Simulation summary

crystal & symmetry & system & functional & remark & result \\
\hline
Sr2MgPd3Ge4 & P-4m2 & neutral Mg-on-Pd antisite (5-fold site), 30-atom cell, from the pure elements & BEEF-vdW & doubtful: it includes the strain energy of another functional's geometry & defect formation energy 1.20 eV \\
CO₂-III & - & under 4 GPa & DFT-LDA & - & hole mass (harmonic mean over directions) 1.950 m_e \\
monoclinic MoVO₅ & #8 & at a temperature of 300 K & r2SCAN+U & - & lattice thermal conductivity (a) 5.5 W/(m K); lattice thermal conductivity (b) 13 W/(m K); lattice thermal conductivity (c) 5.1 W/(m K) \\
K3Na2LiTeO6 & Cc & holes & HSE06+SOC & The holes are so heavy that they may hop rather than move in bands, which the calculation assumes & Seebeck coefficient at 300 K (doping 1e+18 per cm³) 739 μV/K; Seebeck coefficient at 300 K (doping 1e+19 per cm³) 541 μV/K; Seebeck coefficient at 300 K (doping 1e+20 per cm³) 343 μV/K; Seebeck coefficient at 300 K (doping 1e+21 per cm³) 154 μV/K \\
orthorhombic Bi₂Pb₂RbCs & #44 & - & HSE & - & calculated least direct gap 0.62 eV; calculated band gap with spin-orbit coupling 0.38 eV; calculated least direct gap with spin-orbit coupling 0.49 eV \\
hexagonal InFeO₃ & - & (0001) face & r2SCAN+U+rVV10 & may be polar & surface energy 1.73 J/m² \\
tetragonal Bi₄ZnY₂ & #115 & - & r2SCAN+rVV10 & metallic, and in good metals electrons carry most of the heat & bulk over shear modulus 2.01; longitudinal sound speed 3.32 km/s; transverse sound speed 1.81 km/s; mean sound speed 2.02 km/s; Debye temperature 198 K; minimum lattice thermal conductivity 0.42 W/(m K) \\
monoclinic HfTl₂Br₄Cl₂ & #12 & - & r2SCAN+rVV10 & - & energy above hull 0.0 meV/atom; cohesive energy 3.74 eV/atom; density 6.05 g/cm³; formation energy with spin-orbit coupling -1.476 eV/atom \\